Calculated properties

At the DFT (r2SCAN) level, LiScSe2 in R-3m, no. 166 shows a calculated energy gap of 1.5 eV.

According to DFT (PBE), ThMoB2 in Pnma, no. 62 has a density of 10.18 g/cc, a signed distance to the hull of all other phases (positive above) of 98 meV/atom, an atomisation energy per atom of 6.64 eV per atom and a density of states at the Fermi energy of 0.45 per eV per atom.

According to CHGNet 0.3.0 (machine-learned potential), CrB-type NiB ((100) plane strained biaxially by -2.4%) has a strain energy per atom of 5.882 meV/atom and a ⟨σ∥⟩ (tension positive) of -4.695 GPa.

According to r2SCAN+rVV10, MgBeI4 in I41/a, no. 88 has a net magnetization of 0.0 Bohr magnetons per atom.

According to DFT (PBE), CsWF7 in R3m, no. 160 has a density of 2.94 g/cc, a signed distance to the hull of all other phases (positive above) of 15 meV/atom and an atomisation energy per atom of 4.71 eV per atom.

According to DFT (r2SCAN), Dy2Sc2S5 in C2/m has a V/N of 21 Å³ per atom.

According to r2SCAN+U, Cs3NiCoO5 in P1, no. 1 has a density of 4.31 g/cc.

At the AM05 level, SnZnO2 in I-42d, no. 122 (remark: doubtful: the gap is so narrow that the bands may be inverted) shows a harmonic average of the effective mass of holes over crystal directions of 1.590 m_e.

At the r2SCAN+rVV10 level, BiGaSe2 in R-3m, no. 166 shows a net magnetization of 0.0 Bohr magnetons per atom.

According to DFT (PBE), the (001) face of CsOsSn4 in I4/mcm, no. 140 has a surface energy of 0.2 J m-2.

At the PBEsol, harmonic level, Rb2Sr(TeO3)2 in R-3, no. 148 shows a lowest Γ-point optical phonon frequency (PBEsol, negative if imaginary) of 54 1/cm, a PBEsol wavenumber of the highest mode at q = 0 with no LO-TO correction of 726 1/cm, a lowest phonon frequency at cell-doubling q-points (PBEsol, negative if imaginary) of 31 1/cm, a largest imaginary phonon frequency from PBEsol (shown as negative, 0 if none) of 0 1/cm, a highest phonon frequency calculated with PBEsol of 738 1/cm and an average phonon wavenumber in GGA-PBEsol of 251 1/cm.

According to r2SCAN+rVV10, CaUO4 in R-3m, no. 166 has a density of 7.52 g/cc, a signed distance to the hull of all other phases (positive above) of -144 meV/atom and an atomisation energy per atom of 6.79 eV per atom. Experiment gives CaUO4 (R-3m) a density of 7.45 g/cm³.

According to DFT (r2SCAN), Ca2Pt3Zn in R-3m has a formation enthalpy of -1.0 eV per atom.

At the HSE06@PBE level, W2MoO9 in Cmmm (+1.5% biaxial strain in the (100) plane) shows a calculated energy gap of 1.8 eV.

At the DFT (r2SCAN) level, ScHfSb in I4/mmm, no. 139 shows a formation enthalpy of -0.7 eV per atom.

At the DFT (PBEsol) level, ordered In0.25Ga0.25Al0.5 in Pm, no. 6 (remark: doubtful: the cell and its end members may not have kept one structure) shows an E_mix (ref. GaAl and InAl, both Pm) of 30.3 meV/atom.

At the DFT (r2SCAN) level, Li2Pd2Al in R-3m shows a solar absorption efficiency of a flat surface of 29 %, a Q_LSP (−ε′/ε″) at 350 nm of 0.51, a reflectance (350 nm) of 47 %, a visible light transmission (VLT) at 10 nm film thickness of 36 %, a reflectance difference between polarizations at 350 nm of 3 points and a principal plasma energy ratio ħω_p,mid/ħω_p,max of 1.

According to DFT (r2SCAN), TaVC in P3m1, no. 156 (remark: without LO-TO splitting) has a highest phonon wavenumber at q = 0 (without LO–TO splitting) of 652 1/cm.

According to DFT (r2SCAN), ZrAl2 in P6/mmm (remark: doubtful) has a density of electronic states g(E) within roughly 0.2 eV on either side of the Fermi level of 0.353 states/eV per atom.

At the r2SCAN+rVV10 level, the (100) surface of ZrHg in P4/mmm shows a surface energy of 1.8 J m-2.

At the DFT (r2SCAN) level, Na5LaW4O16 in I41/a, no. 88 shows a density of 5.47 g/cc, a signed distance to the hull of all other phases (positive above) of 28 meV/atom and an atomisation energy per atom of 5.83 eV per atom.

At the DFT (PBEsol) level, PdCuSn in I4/mmm, no. 139 shows a net magnetization of 0.0 Bohr magnetons per atom.

At the DFT (r2SCAN) level, BeSi2CN2 in Cm shows a highest hole effective mass in any crystal direction of 5.26 m_e, an energy separation between the highest and second-highest valence bands at the VBM k-point of 1.54 eV, a minimum same-k energy spacing from the lowest conduction band to the next near the conduction band minimum of 4.16 eV and a minimum VB1–VB2 splitting over states near the VBM of 0.82 eV.

At the DFT (r2SCAN) level, Y2Ni11Be6 in R-3m, no. 166 shows a density of 6.80 g/cc, a signed distance to the hull of all other phases (positive above) of 110 meV/atom, an atomisation energy per atom of 4.64 eV per atom and a density of states at the Fermi energy of 0.68 per eV per atom.